First-principles data

Compound & Symmetry & System & Functional & Result & experiment \\
\hline
CrB & Cmcm & - & PET-OMAD-S (machine-learned potential) & lowest zone-centre optic mode frequency (negative when imaginary) 285.6 cm-1; mean linear thermal expansivity at 300 K 6.159 ×10⁻⁶ K⁻¹; Grüneisen parameter at 300 K 1.478; heat capacity at 300 K under constant pressure 34.04 J/(mol K); standard entropy at 298.15 K 26.44 J/(mol K) & linear thermal expansion coefficient 12.3 10⁻⁶/K (CrB type), heat capacity 35.84 J/(mol K) (298.16 K), standard entropy 24.1 J/(mol K) (298 K) \\
Nb$_2$TiZnO$_8$ & P2, monoclinic & - & r²SCAN & Cv (T = 50 K) 29 J/(mol K); Cv (T = 100 K) 88 J/(mol K); Cv (T = 200 K) 178 J/(mol K); Cv (T = 298 K) 226 J/(mol K); Cv (T = 600 K) 276 J/(mol K); Cv (T = 1000 K) 290 J/(mol K) & - \\
Pu$_4$Sb$_2$AsN$_2$ & C2/m, monoclinic & - & r²SCAN & E$_{hull}$ 12 meV/atom; cohesive energy 4.64 eV per atom; D(E$_F$) 0.63 per eV per atom; band value of the electronic specific heat coefficient 13.41 mJ/(mol K²); ρ 10.54 g cm⁻³; DFT+SOC formation energy -1.279 eV per atom & - \\
AuAg$_2$Pd$_9$ & P4/mmm, tetragonal & - & r²SCAN & E$_{hull}$ 10 meV/atom; cohesive energy 3.88 eV per atom; D(E$_F$) 1.12 per eV per atom; band value of the electronic specific heat coefficient 31.7 mJ/(mol K²); ρ 12.24 g cm⁻³; DFT+SOC formation energy -0.040 eV per atom & - \\
1T-vanadium(IV) selenide (VSe2) & P$\bar{3}$m1, trigonal & - & PBEsol+DMFT & electronic specific heat coefficient 12.009 mJ/(mol K²) & - \\
Sc$_4$SrS$_6$ & Cmcm, orthorhombic & - & r²SCAN & E$_{hull}$ 36 meV/atom; cohesive energy 5.47 eV per atom; D(E$_F$) 0.40 per eV per atom; band value of the electronic specific heat coefficient 10.3 mJ/(mol K²); ρ 3.43 g cm⁻³ & - \\
L21 AlMnPd$_2$ & - & - & r²SCAN & E$_{hull}$ 17 meV/atom; cohesive energy 4.47 eV per atom; D(E$_F$) 0.41 per eV per atom; band value of the electronic specific heat coefficient 3.88 mJ/(mol K²); ρ 8.41 g cm⁻³ & - \\
potassium gallium sulfate (KGa(SO4)2) & C2/m, monoclinic & - & r²SCAN & Cv (T = 50 K) 40 J/(mol K); Cv (T = 100 K) 91 J/(mol K); Cv (T = 200 K) 155 J/(mol K); Cv (T = 298 K) 196 J/(mol K); Cv (T = 600 K) 257 J/(mol K); Cv (T = 1000 K) 281 J/(mol K) & - \\
VTa$_9$O$_{25}$ & I$\bar{4}$, tetragonal & - & r²SCAN & Cv (T = 50 K) 102 J/(mol K); Cv (T = 100 K) 284 J/(mol K); Cv (T = 200 K) 528 J/(mol K); Cv (T = 298 K) 654 J/(mol K); Cv (T = 600 K) 798 J/(mol K); Cv (T = 1000 K) 844 J/(mol K) & - \\
Au$_2$CaBaAs$_2$ & P$\bar{3}$m1, trigonal & - & r²SCAN & E$_{hull}$ 0.0 meV/atom; cohesive energy 3.83 eV per atom; D(E$_F$) 0.04 per eV per atom; band value of the electronic specific heat coefficient 0.48 mJ/(mol K²); ρ 8.06 g cm⁻³; DFT+SOC formation energy -1.048 eV per atom & - \\
MnCo3Ge2 & P-3m1 & - & r2SCAN, harmonic, at constant volume & C$_V$(298 K) from r2SCAN harmonic phonons 137.4 J/(mol K) & - \\
Sc4GaS3 & P63/mmc & element: Ga, at: M & a learned potential, harmonic, on a structure that the potential relaxed and DFT didn't & edge ratio ν$_{high}$/ν$_{low}$ of the lowest-lying vibrational band gap predicted by an ML potential (1 for a gapless spectrum) 1.19; zero-point energy from a machine-learned potential 41.8 meV/atom; vibrational entropy at 298 K from a machine-learning potential 216.0 J/(mol K); softest M-point phonon frequency from a machine-learned force field (MLFF, imaginary given as negative) 72 cm-1; gallium phonon band centre from a machine-learned interatomic potential 124 cm-1; 1D u$_{rms}$ (Ga, 298 K, ML potential) 0.111 Å & - \\